Computed values

According to r²SCAN+U+rVV10, cubic perovskite BaVO3 has a unit cell volume of 60.55 Å³, a number of formula units Z of 1 and a volume per atom of 12.11 Å³. According to r²SCAN+rVV10, magnesium hexafluorogermanate (MgGeF6) [R-3, No. 148] has a unit cell volume (hexagonal axes, Z = 3) of 273.6 Å³ and a volume per atom of 11.40 Å³. According to r2SCAN meta-GGA, ZnMnCrS4 [Imma, No. 74] has a unit cell volume of 508.5 Å³ and a number of formula units Z of 4. According to DFT (PBEsol), Ti6Mo3WRh2 [I4mm, No. 107] has a unit cell volume of 360.1 Å³ and a number of formula units Z of 2.